Computed values

[GFN1-xTB (tight binding)] 4H-SiC: unit-cell volume = 90.36 Å³, number of atoms in the cell = 8
[r2SCAN+D4] Sc4SbTe3 (I4/mmm): unit-cell volume = 403.4 Å³, number of formula units Z = 2
[HSEsol] zinc blende CdS (F-43m): unit-cell volume = 196.9 Å³, number of formula units Z = 4, volume per atom = 24.61 Å³
[r2SCAN meta-GGA] Mg2InGa (Fm-3m): unit-cell volume = 334.1 Å³, number of formula units Z = 4, volume per atom = 20.88 Å³
[DFT (PBEsol)] Pd2CuIn (I4/mmm): unit-cell volume = 119.4 Å³, number of formula units Z = 2
[r2SCAN meta-GGA] TiCl2F2 (I41/a): unit-cell volume (Z = 16) = 1791 Å³
[r2SCAN meta-GGA] SrCu2BiF8 (P-1): unit-cell volume (Z = 1) = 171.8 Å³
[BEEF-vdW] Ti3Se4STe (Cm): unit-cell volume (Z = 2) = 438.7 Å³
[HSE06 hybrid DFT] Co2FeZn (P4/mmm) (remark: doubtful: it relaxed to a cell whose proportions differ from the given one's by over 8%): unit-cell volume = 49.76 Å³, number of atoms in the cell = 4, volume per atom = 12.44 Å³
[PBE+U] FeVO(PO4) (C2/c): unit-cell volume = 370.6 Å³, number of formula units Z = 4
[DFT-LDA] ordered In0.5Al0.5Sb (Cm): unit-cell volume = 249.1 Å³, number of atoms in the cell = 8, volume per atom = 31.14 Å³
[SevenNet-l3i5+D3(BJ) (machine-learned potential)] KH2PO3S (Cm): unit-cell volume = 227.0 Å³, number of formula units Z = 2
[HSE06 hybrid DFT] Mn2HfZr2S8 (C2/m): unit-cell volume (Z = 2) = 568.4 Å³
[vdW-DF3-opt1] Nb2WMo3 (Cmm2): unit-cell volume = 194.3 Å³, number of formula units Z = 2, volume per atom = 16.19 Å³
[DFT (PBE)] In3P2As (I-4m2): unit-cell volume (12 atoms) = 329.6 Å³
[r2SCAN meta-GGA] CsAcTe2 (Cmcm): unit-cell volume (Z = 4) = 746.5 Å³